Calculated properties

crystal	space group	theory	remark	result
TaRh3 on AlN(000-1)	-	r²SCAN with HSE06 band edges	this method failed its lab check	barrier height Φ_Bn 2.40 eV; barrier height Φ_Bp 3.21 eV
Ag4Mg2Eu	I4/mmm, tetragonal	DFT (PBEsol)	-	ρ 7.507 g/cm^3; mean NN distance 2.808 Å; length of lattice vector a 7.087 Å; lattice parameter c 5.568 Å; mean bond length between the Eu site and its 20 nearest neighbours 3.495 Å
C8H4CuN4NiS4	P42/mmc, tetragonal	r²SCAN+rVV10	-	worst-axis ρ_0λ 433 ×10⁻¹⁶ Ω m²; spin polarization P of the electric current -38 %
Pa2InSb3	P-4m2	r²SCAN+rVV10	-	interband contribution to ε_2 at 3 eV 11; interband contribution to ε_2 at 5 eV 12
WTi5	P-62m, hexagonal	r2SCAN meta-GGA	-	interband contribution to ε_2 at 0.5 eV 76; interband contribution to ε_2 at 0.75 eV 37; interband contribution to ε_2 at 1 eV 40; interband contribution to ε_2 at 1.25 eV 43; interband contribution to ε_2 at 1.5 eV 38; interband contribution to ε_2 at 2 eV 27
ordered Cs0.5K0.5InPb	P4mm, tetragonal	HSE06 hybrid DFT	-	calculated band gap 0.00 eV
SnGa8In6	R-3, rhombohedral	r2SCAN meta-GGA	-	unscreened Drude ħω_p 7.12 eV; lowest unscreened intraband plasma energy over electric-field directions 6.89 eV; energy of the lowest plasmon mode 12.38 eV; localized surface plasmon resonance quality factor −ε_1/ε_2 at 633 nm 1.2; solar absorptance of an opaque sample 20 %; visible transmittance T_vis at a film thickness of 10 nm 15 %
MgCu2	Fd-3m	r2SCAN meta-GGA	-	occupation n_3d per Cu atom 9.8; barycentre of the filled part of the Cu 3d band referenced to the Fermi energy -3.18 eV